Simulation summary

r2SCAN gives K2BrF8 (space group C2/m) a unit cell volume of 395.8 Å³ and a number of formula units Z of 2.
rVV10 gives monoclinic ZrTi$_2$SnS$_8$ (space group P2/m) a volume of the unit cell of 259.1 Å³ and a number of formula units Z of 1.
r²SCAN+U gives triclinic Bi$_2$Cu$_5$B$_4$O$_{14}$ (space group P$\bar{1}$) a cell volume of 297.2 Å³, a number of atoms in the cell of 25 and a volume per atom of 11.89 Å³.
GFN1-xTB (tight binding) predicts that orthorhombic NbTi$_3$O$_8$ (space group Immm) has a unit-cell volume (24 atoms) of 226.4 Å³.
PBEsol gives trigonal Hf$_3$Co$_2$NiSi$_3$ (space group P3m1) a volume of the unit cell (9 atoms) of 142.7 Å³.
LDA predicts that tetragonal Ga$_4$SnAs$_2$Se (space group I$\bar{4}$2m) has a cell volume (Z = 2) of 382.9 Å³.
PBEsol predicts that orthorhombic SrYAuS$_3$ (space group Cmcm) has a unit cell volume (Z = 4) of 526.6 Å³.
PET-MAD-S 1.6 (machine-learned potential) gives HfZrTi2O8 (space group Pm) a cell volume V of 130.1 Å³ and a number of formula units Z of 1.
PET-OMat-S (machine-learned potential) predicts that orthorhombic CaAu$_2$Al (space group Pnma) has a cell volume V of 333.1 Å³, a number of formula units Z of 4 and a volume per atom of 20.82 Å³.
r2SCAN predicts that orthorhombic Ba$_6$MgZn$_5$ (space group Cmmm) has a unit-cell volume (Z = 2) of 842.2 Å³.
r²SCAN+rVV10 predicts that tetragonal CsZnIn$_2$Cl$_5$ (space group I4/mcm) has a cell volume V of 1030 Å³ and a number of atoms in the cell of 36.
LDA gives monoclinic Rb$_2$H$_2$S (space group C2/c) a volume of the conventional unit cell of 422.5 Å³ and a number of formula units Z of 4.